First-principles data

Crystal  Space group  System  Theory  Remark  Result
CaCu₂Au₁₀  #69  -  DFT-r2SCAN  -  field gradient Vzz (Ca) -0.29 ×10²¹ V/m²; field gradient's asymmetry (Ca) 0.25; quadrupole coupling size (Ca) 0.283 MHz; highest NQR line (Ca) 0.060 MHz; field gradient Vzz (Cu) 2.89 ×10²¹ V/m²; field gradient's asymmetry (Cu) 0.46
Zr₅Ti₇O₂₄  #7  oxygen vacancy (V(O)), Wyckoff position 2a at (0.06, 0.34, 0.33), chemical potentials most favourable to the defect  r²SCAN with HSE06 band edges  further charges may be stable  formation energy with Fermi level at valence band top (charge +2) -5.65 eV; formation energy with Fermi level at valence band top (charge +1) -2.04 eV; formation energy with Fermi level at valence band top (charge 0) 1.71 eV
Na4GeSe4·14H2O  C2  -  r²SCAN+rVV10  -  electron mass within layers 0.60 m_e; electron density of states mass 0.63 m_e; effective density of conduction states at 300 K 1.2e+19 per cm³; distance to the next conduction band 1.12 eV; hole mass 27 m_e; hole mass within layers 36 m_e
Ba3YWAs5  P-1  -  DFT-HSE06  -  computed least direct gap 0.98 eV; density 5.64 g/cm³
ferroelectric orthorhombic HfO₂  -  ruthenium incorporated on the hafnium sublattice (Ru(Hf))  r²SCAN with HSE06 band edges  -  unpaired electrons (charge -2) 0.00; unpaired electrons (charge -4) 0.00
Ba₆SnNb₄O₁₈  #166  oxygen vacancy (V(O)), 18h site at (0.16, 0.84, 0.53)  DD-RSH-CAM  further charges may be stable  transition level above valence band (+2/+1) 4.23 eV; transition level below conduction band (+2/+1) 1.62 eV; transition level above valence band (+1/0) 4.89 eV; transition level below conduction band (+1/0) 0.96 eV
Ta₂RuGe₂  #127  keeping the Hf₂RuGe₂ lattice  DFT-PBEsol  -  density of states within about 0.2 eV of the Fermi level 0.438 states/eV per atom; shear modulus (Hill average) 78.90 GPa; Young's modulus (Hill average) 201.8 GPa; elastic constant C11 259.1 GPa; elastic constant C12 91.98 GPa; elastic constant C13 116.1 GPa
Ga₁₆TeO₂₄F₆  #147  -  r²SCAN+rVV10  -  density 6.08 g/cm³; energy above competing phases 44 meV/atom; cohesive energy 4.78 eV/atom
BiO₂  #33  -  r²SCAN+rVV10  -  shear modulus 45 GPa; Young's modulus 113 GPa
MgZnGa₂  #63  -  DFT-r2SCAN  -  nearest neighbours (Zn–Ga) 2.56 Å; nearest neighbours (Mg–Zn) 2.91 Å
VSi₂  #70  -  DFT-r2SCAN  -  rms displacement at 298 K (V, a) 0.048 Å; rms displacement at 298 K (V, b) 0.054 Å; rms displacement at 298 K (V, c) 0.051 Å; rms displacement at 298 K (Si, a) 0.061 Å; rms displacement at 298 K (Si, b) 0.070 Å; rms displacement at 298 K (Si, c) 0.058 Å
cubic GeTe  Fm-3m  -  r²SCAN with spin–orbit coupling  The undoped crystal's own electrons and holes change the coefficient by 10 μV/K or more up to 10¹⁸ per cm³ at 300 K, up to 10¹⁹ at 600 K and up to 10²⁰ at 900 K, and the second set's often at heavier doping and lower temperature too. Those values hang on the gap, and on giving electrons and holes the same relaxation time. r2SCAN can close a real gap. HSE06 gives these bands a gap of 0.29 eV  undoped Seebeck coefficient with scattering by density of states (600 K) 63 μV/K; undoped Seebeck coefficient with scattering by density of states (900 K) 46 μV/K
Fe₃CoSi₄ (112̄0)  #143  -  DFT-PBEsol  -  surface energy 2.56 J/m2
KPt₂In₂  #139  -  r²SCAN+rVV10  -  bulk modulus 82 GPa
MgZrAu₂Zn₂  #164  -  DFT-r2SCAN  -  mean Bader charge (Mg) 1.60 e; mean Bader charge (Zr) 1.58 e; mean Bader charge (Au) -1.60 e; mean Bader charge (Zn) 0.01 e
CuAt  #216  -  HISS  -  computed smallest direct gap 1.791 eV
Ba2Ta2O7  C2/m  -  DFT-r2SCAN  -  electronic permittivity 2.99; ionic permittivity 4.32; refractive index 1.73; birefringence 0.024; reflectance below the gap 0.071; electronic polarisability 21.4 Å³ per formula unit
WTi2VC4  C2/m  (010) surface, 4.5 Å film  HSEsol  -  computed band gap 0.00 eV
Cu3S2F2  P21/c  -  DFT-r2SCAN  -  field gradient Vzz (S) 9.08 ×10²¹ V/m²; field gradient's asymmetry (S) 0.46; quadrupole coupling size (S) 15.2 MHz; highest NQR line (S) 7.88 MHz; field gradient Vzz (F) 12.9 ×10²¹ V/m²; field gradient's asymmetry (F) 0.18
Mo₅Mn  #65  -  DFT-r2SCAN  -  plasma frequency 5.68 eV; rms Fermi velocity 5.68 ×10⁵ m/s; resistivity times mean free path 9.42 ×10⁻¹⁶ Ω m²; lowest plasma frequency 4.81 eV; highest plasma frequency 6.12 eV; resistivity times mean free path along best axis 8.00 ×10⁻¹⁶ Ω m²
interface of CdTe with ZnₓCd₁₋ₓTe (x = 0.4375) on a (001) CdTe substrate  -  -  HSE06 with spin–orbit coupling  -  electron barrier from the first layer into the second 0.145 eV; hole barrier from the first layer into the second -0.0896 eV; computed first layer's gap 1.27 eV; computed second layer's gap 1.32 eV
CrRu₃Si₂  #123  -  DFT-r2SCAN  -  resistivity times mean free path along worst axis 42.5 ×10⁻¹⁶ Ω m²
Hf₂Pd₂Ag₂InAl  #115  -  DFT-r2SCAN  -  absorption of a small sphere in water (400 to 700 nm) 17 μm²/μm³; absorption of a small sphere in water (700 to 1350 nm) 5.4 μm²/μm³
CrAu₈Ga₂  #12  -  DFT-r2SCAN  -  magnetisation 0.25 T; spin polarisation at Fermi level 16 %